Computed values

formula  space group  method  remark  frequency of the q = 0 transverse optical mode [cm^-1]
ZnCo2O4  Fd-3m  PBE0  the highest polar mode's  689